First-principles data

[PBEsol] Hf2MnIr (Fm-3m): volume of the conventional unit cell (16 atoms) = 257.6 Å³, volume per atom = 16.10 Å³
[PBEsol] PdNiCo2Sn4 (P-3m1): unit cell volume = 138.4 Å³, number of atoms in the cell = 8, volume per atom = 17.30 Å³
[rev-vdW-DF2] alpha-Al2O3 (R-3c): conventional cell volume (hexagonal axes) = 259.8 Å³, number of atoms in the cell = 30
[PET-OMAD-S (machine-learned potential)] Pt2ZnAu (C2/c): volume of the unit cell (Z = 4) = 241.4 Å³
[PBEsol] KNa2CoF6 (Fm-3m): conventional cell volume = 643.0 Å³, number of formula units Z = 4
[r²SCAN] CrNi2 (P63/mmc) (remark: doubtful): volume of the unit cell (6 atoms) = 64.59 Å³
[LAK] Sc3HfGa2C2 (P3m1): unit cell volume = 139.2 Å³, number of formula units Z = 1
[PBEsol] MgZn4O5 (R-3m): conventional cell volume (hexagonal axes) = 288.9 Å³, number of formula units Z = 3
[rev-vdW-DF2] TiSBr (Pmmn): volume of the unit cell (Z = 2) = 127.9 Å³
[r²SCAN] MgIn2Ga2O7 (P63mc): unit cell volume (24 atoms) = 277.7 Å³
[HSEsol] Mg13GaTe7Se7 (R3): cell volume V (hexagonal axes, Z = 6) = 4926 Å³
[r²SCAN] Ag6Zn7 (R-3m): unit cell volume (hexagonal axes) = 601.0 Å³, number of atoms in the cell = 39
[HSE06] ZnInAsSe (R3m): cell volume (hexagonal axes) = 312.8 Å³, number of formula units Z = 3
[N12] Ti2TaMo5 (P42/mmc): cell volume = 250.1 Å³, number of atoms in the cell = 16
[r²SCAN] CeLu3Ru3 (R3m): volume of the unit cell (hexagonal axes) = 434.5 Å³, number of atoms in the cell = 21
[r²SCAN] LiZnP (F-43m): volume of the unit cell (12 atoms) = 185.8 Å³
[PBEsol] InAgO (Cmme): unit cell volume (Z = 4) = 215.0 Å³
[MACE-MPA-0 (machine-learned potential)] InAlPSb (P3m1): volume of the unit cell = 110.1 Å³, number of atoms in the cell = 4, volume per atom = 27.52 Å³
[r²SCAN] ThCr2Si2-type LaCo2Si2 (I4/mmm): conventional cell volume = 162.1 Å³, number of atoms in the cell = 10
[PBEsol] Heusler TiCu2In (Fm-3m): unit cell volume (16 atoms) = 234.4 Å³
[rVV10] Ta2CSe2 (C2/m): conventional cell volume = 179.0 Å³, number of atoms in the cell = 10
[r²SCAN] ScNbO4 (C2/c): conventional cell volume (24 atoms) = 263.2 Å³, volume per atom = 10.97 Å³
[PET-MAD-S 1.6+D3(BJ) (machine-learned potential)] InGaSe2 (P-3m1): unit cell volume = 214.9 Å³, number of formula units Z = 2
[r²SCAN] Ag2Zn2Ga (P4/mbm): unit-cell volume (Z = 2) = 170.4 Å³, volume per atom = 17.04 Å³